Computed values

We ran DFT (LDA) on trigonal NbNi₂Pt₃Al₂ (P3m1) (remark: doubtful: it includes the strain energy of another functional's geometry) and found that its formation energy is -0.6 eV/atom.

We ran hybrid DFT (HSE06) on hexagonal SrCuSn (P6₃/mmc) and found that its formation energy is -0.4 eV/atom.

We ran DFT (r2SCAN) on a random alloy of Sc0.75Zr2.25Fe2Si3 (Cmcm) and found that its formation energy is -0.7 eV/atom.

We ran DFT (r2SCAN) on Ca8InGa2 (Immm) and found that its formation energy is -0.3 eV/atom.

When cubic Y₆Mg₂₃Cu (Fm3̄m) is calculated with DFT (r2SCAN), the formation energy is -0.1 eV/atom.

When orthorhombic Ba₂Ag₄Zn₂SiGe (Pmn2₁) (2/2 superlattice) is calculated with hybrid DFT (HSE06), the formation energy is -0.2 eV/atom.

When tetragonal TaCuZn₂ (P4/mmm) is calculated with DFT (r2SCAN), the formation energy is -0.1 eV/atom.

We ran DFT (r2SCAN) on Cu4Si (I4/m) and found that its formation energy is 0.0 eV/atom.

When rhombohedral Hf₂TaV₃O₁₄ (R3̄) is calculated with r²SCAN+U, the formation energy is -2.9 eV/atom.

We ran DFT (r2SCAN) on monoclinic Cu₂AgAu (P2/m) and found that its formation energy is 0.1 eV/atom.

We ran r²SCAN+rVV10 on rhombohedral Na₄NdSm₃Se₈ (R3̄m) and found that its formation energy is -2.0 eV/atom.

We ran DFT (r2SCAN) on rhombohedral Tl₂BaSe₂ (R3̄m) and found that its formation energy is -1.2 eV/atom.

We ran DFT (r2SCAN) on rhombohedral Zr₄Ru₂Rh (R3̄m) and found that its formation energy is -0.6 eV/atom.

When orthorhombic Sr₂ScAlO₅ (Ima2) is calculated with DFT (r2SCAN), the formation energy is -3.4 eV/atom.

We ran r²SCAN+U+rVV10 on orthorhombic YBiCoO₆ (Pna2₁) and found that its formation energy is -1.8 eV/atom.

When tetragonal YPtSi (I4₁md) is calculated with DFT (r2SCAN), the formation energy is -1.3 eV/atom.